Calculated properties

8H-ZnS [P63mc], (10-10) surface, ending in half a plane of Zn2S2 over Zn3S3
functional: r²SCAN
height of occupied surface states above the valence-band maximum (VBM): 2.43 eV
unoccupied surface-state depth (E<sub>c</sub> − E<sub>ss</sub>): 0.17 eV
directionally averaged tensile surface stress: -0.1 N/m

Co(NO<sub>3</sub>)<sub>2</sub>·2H<sub>2</sub>O [P2<sub>1</sub>/c]
functional: r2SCAN+U+rVV10
electron band mass: 8.00 m0

Ge2AsO6 [P42/mnm]
functional: r²SCAN
smallest principal value of ħω_p: 1.08 eV
ratio of the second-largest to the largest principal plasma energy: 1
solar absorptance α<sub>s</sub> (flat surface): 71 %
T<sub>vis</sub> (daylight, 200 nm thick film): 67 %
plasmonic quality factor −ε<sub>1</sub>/ε<sub>2</sub> at 555 nm: 0.00
reflectance at 555 nm: 11 %

AuSn (10-11)/zinc telluride (100) interface
functional: r2SCAN+rVV10
shortest nearest-neighbour distance across the interface: 2.56 Å

Sr<sub>6</sub>YRh(BO<sub>3</sub>)<sub>6</sub> [R-3]
functional: HSE
calculated bandgap: 4.4 eV

SrCuAs (10-12)/MgAs<sub>4</sub> (101) interface
functional: r2SCAN+rVV10
work of interfacial separation: 1.13 J m⁻²
shortest nearest-neighbour distance across the interface: 2.33 Å
dipole-induced potential shift at the interface: -1.13 eV

MnAs [F-43m]
functional: r²SCAN
largest atomic magnetic moment: 3.93 μB
μ<sub>0M</sub>: 1.00 T
modulus of the electron spin polarization P(E<sub>F</sub>): 100 %
min(E<sub>non</sub>-FM) − E<sub>FM</sub>: 65 meV per magnetic atom
experiment: MnAs (NiAs type, P63/mmc): ordered moment = 3.4 μB (for Mn); MnAs (P63/mmc): saturation magnetisation = 1.09 T (0 K)

Rb<sub>2</sub>Co(SeO<sub>4</sub>)<sub>2</sub>·6H<sub>2</sub>O Tutton's salt
functional: HSE
calculated bandgap: 4.6 eV